Computed values

Crystal  Symmetry  Theory  Electrons per atom (filled shells, Al 3p)  Band centre from the Fermi level (filled shells, Al 3p) [eV]
intermetallic Y$_2$NiPt$_3$Al$_2$  P3m1  r²SCAN  2.2  -3.44